DFT results

Compound & Symmetry & Theory & Result \\
\hline
F$_3$O$_4$PSn$_3$ & R3 & PBEsol & unit cell volume (hexagonal axes) 565.8 Å³; number of formula units Z 3; volume per atom 17.15 Å³ \\
Ga$_2$NSb & P3m1 & r²SCAN & unit cell volume (16 atoms) 302.7 Å³ \\